Computed values

HSE06 hybrid DFT gives La₄CuIn intermetallic (P4/mmm, No. 123) (remark: doubtful: it relaxed to a cell whose proportions differ from the given one's by over 8%) a calculated band gap of 0.00 eV.
HSE06 hybrid DFT predicts that potassium gold protactinium telluride (KAuPaTe₃) (Cmcm, No. 63) has a calculated band gap of 1.62 eV.